Calculated properties

| formula | symmetry | functional | cell volume [Å³] | number of formula units Z |
|---|---|---|---|---|
| intermetallic CoGa2 | #123 | PET-OMat-S (machine-learned potential) | 43.94 | 1 |